Computed values

compound	symmetry	case	functional	result
Mg3ZnTe4	I-42m	temperature: 300, grain: 20	HSE06 hybrid DFT	κL,c (300 K, BTE, HSE06) 12.01 W/mK
Si(SeO3)2	P21/c	at 300 K	r2SCAN meta-GGA	100 × F_cubic/F_harmonic at classical thermal displacements 12; percent 4-phonon contribution to τ⁻¹ of heat-carrying phonons 5; coherence contribution to lattice thermal conductivity in percent 2
orthorhombic SrAl₂(PO₄)₂F₂	P2₁2₁2₁	electron carriers	r²SCAN with spin–orbit coupling	peak thermoelectric power factor per relaxation time at room temperature 3.7 ×10¹⁰ W/(m K² s); peak thermoelectric power factor per relaxation time at 600 K 9.6 ×10¹⁰ W/(m K² s); peak thermoelectric power factor per relaxation time at 900 K 15 ×10¹⁰ W/(m K² s)
K2NaIn3I6	C2/m	-	r²SCAN+rVV10	cell volume per atom 40.6 Å3/atom
C4H12CoN2O6S2	P21/c	-	HSE06 hybrid DFT	calculated band-gap energy 4.86 eV
tetragonal Al₂TeSe₄	I4/m	calculated at 600 K	r²SCAN+rVV10	ω at 50% κph accumulation (100 nm grains) 51 cm-1; ω at 90% κph accumulation (100 nm grains) 153 cm-1
Au4Zn2In	R-3m	-	r2SCAN meta-GGA	average partial charge on gold by Bader partitioning -0.51 e; average partial charge on zinc by Bader partitioning 0.61 e; average partial charge on indium by Bader partitioning 0.80 e
orthorhombic CaSO₄	Pmn2₁	-	r2SCAN meta-GGA	C11 149 GPa; C12 35.2 GPa; C13 46.1 GPa; C22 100 GPa; C23 32.2 GPa; C33 87.0 GPa